DFT results

Mn3GeSn2 in P6/mmm, spins ferromagnetic
functional: r²SCAN
density of states within about 0.4 eV of the Fermi level: 0.473 states/eV per atom
spin polarisation near the Fermi level: -20.00 %
largest spin moment on one atom: 2.822 μB

AlGaAs2 (001) [zincblende (100)] covered by MgSiAs2 (001), lattice match 3
functional: r2SCAN+rVV10 with dielectric-dependent hybrid r2SCAN band edges
remark: not checked against measurements
valence offset (film less substrate): -0.12 eV
conduction offset (film less substrate): 0.00 eV

AsSe2 in C2
functional: r2SCAN+D4
exfoliation energy: 15.8 meV/Å²
depth of a free layer's highest filled level below the vacuum's: 5.48 eV
net moment of a free layer: 0 μB per nm²
calculated excess of a free layer's least direct gap over its band gap: 0.15 eV
calculated excess of a free layer's band gap over the crystal's: 0.71 eV

BaLa2O4 in Pnma
functional: r²SCAN
isochoric specific heat at 298 K: 0.324 J/(g K)

mullite-type BiMn2O5
functional: r2SCAN+U
calculated band gap: 1.6 eV
measured: band gap = 1.2 eV (approximate value)

Ta4MoIr5 in P4/mmm
functional: r²SCAN
energy of formation: -0.6 eV/atom

CsNO3 in Pa-3
functional: GGA-PBEsol
remark: with most of the surface rearranged
share of the equilibrium shape on its main form of face: 100 %
flatness of the equilibrium shape: 1
elongation of the equilibrium shape: 1
sphericity of the equilibrium shape: 0.90

Ba3Pb2(BO3)3Br in C222_1
functional: r²SCAN
remark: signs depend on the cell's orientation
second-harmonic coefficient (d14): 1.18 pm/V

Sr2ScO4 (strontium scandium oxide) in I4/mmm
functional: r²SCAN
net moment: 0.1 μB/atom

Sc4SbN3 in P6_3/mmc, at 600 K
functional: r²SCAN
remark: metallic, and in good metals electrons carry most of the heat; the lattice part leaves out scattering by electrons, so may be too high
lattice thermal conductivity within one 100 nm grain (a): 5.6 W/(m K)
lattice thermal conductivity within one 100 nm grain (b): 5.6 W/(m K)
lattice thermal conductivity within one 100 nm grain (c): 1.3 W/(m K)

MgMnGe2O6 in C2/c
functional: r2SCAN+U
elastic constant (C46): 14.5 GPa

Sc4Pt7Si2 (scandium platinum silicide) in Pbam
functional: r²SCAN
states at the Fermi level: 0.38 per eV per atom

LaMgZn2Ga2 in P-3m1
functional: r²SCAN
bulk modulus: 70 GPa

AlInP2 (001) [zincblende (100)] covered by Cs2S3 (010)
functional: r2SCAN+rVV10 with HSE06 band edges
valence offset (film less substrate): -0.19 eV
conduction offset (film less substrate): 0.04 eV

KNaTeO4 in P2_1/m
functional: r²SCAN
energy above hull: 103 meV/atom
cohesive energy: 3.68 eV/atom
density: 3.29 g/cm³
formation energy with spin-orbit coupling: -1.447 eV/atom

Y10Ge3Se7 in C2/m
functional: r²SCAN
states at the Fermi level per eV per atom of its element (Y 4d): 0.53
states at the Fermi level per eV per atom of its element (Ge 4s): 0.003
states at the Fermi level per eV per atom of its element (Ge 4p): 0.14
states at the Fermi level per eV per atom of its element (Se 4p): 0.060

intermetallic Y3Mg3Co in Fd-3m
functional: r²SCAN
plasma frequency: 2.20 eV
rms Fermi velocity: 2.36 ×10⁵ m/s
resistivity times mean free path: 26.8 ×10⁻¹⁶ Ω m²

Cs3ClF6 in Immm
functional: r²SCAN
volume: 23 Å³/atom

Er2Sn2O7 in Fd-3m
functional: r²SCAN
remark: 4f levels left out
energy above hull: 0.0 meV/atom
density: 8.25 g/cm³
formation energy with spin-orbit coupling: -2.862 eV/atom

intermetallic SrZnIn3 in I4mm
functional: r²SCAN
states at the Fermi level per eV per atom of its element (Sr 4d): 0.24
states at the Fermi level per eV per atom of its element (Zn 3d): 0.006
states at the Fermi level per eV per atom of its element (In 5s): 0.044
states at the Fermi level per eV per atom of its element (In 5p): 0.23

MnNi4Au in F-43m
functional: r²SCAN
colour CIELAB (L*): 81
colour CIELAB (a*): 2
colour CIELAB (b*): 4
colour CIELAB (C*): 5

NiPt3B in R-3m
functional: r²SCAN
states at Fermi level with spin-orbit coupling: 0.31 per eV per atom
cohesive energy with spin-orbit coupling: 5.37 eV/atom

intermetallic PtIn in C2/m, (010)-oriented surface, PtIn-terminated, with PtIn beneath
functional: r²SCAN
work function: 4.6 eV

Sr6As2PCl3 in C2/m
functional: r2SCAN+rVV10
mean electron mass: 0.46 m_e

bilayer NbSe2Br2 (group 12)
functional: r2SCAN+rVV10
remark: this method failed a lab check: work of separation
work of separation: 0.234 J/m²

CdAl4As2P2S in Pm, +1.5% biaxial strain in the (001) plane, other dimensions held
functional: HSEsol
calculated band gap: 2.1 eV

W3MoTe6Se2 in P-6m2, at 600 K
functional: r2SCAN+rVV10
lattice thermal conductivity within one 100 nm grain (a): 9.2 W/(m K)
lattice thermal conductivity within one 100 nm grain (b): 9.2 W/(m K)
lattice thermal conductivity within one 100 nm grain (c): 0.26 W/(m K)

Y3BiS2 (yttrium bismuth sulfide) in P-3m1
functional: r²SCAN
mean Bader charge (Y): 1.70 e
mean Bader charge (Bi): -1.66 e
mean Bader charge (S): -1.72 e

BaPr2ZnO5 (barium praseodymium zinc oxide) in I4/mcm
functional: r²SCAN
rms displacement along one axis at 0 K (Ba): 0.038 Å
rms displacement along one axis at 0 K (Pr): 0.031 Å
rms displacement along one axis at 0 K (Zn): 0.039 Å
rms displacement along one axis at 0 K (O): 0.062 Å

ZrVAs (zirconium vanadium arsenide) in I4/mmm
functional: r²SCAN
log moment slope with log volume: 4.14
hydrostatic bulk modulus: 145 GPa

intermetallic Co2Al3 in I4/mmm, (001)-oriented surface, 14.1 Å film
functional: v2-sregTM
net moment: 0.3 μB/atom

LaIr2SnAs in P4/nmm
functional: r²SCAN
mean interband ε2 from 800 to 2500 nm: 26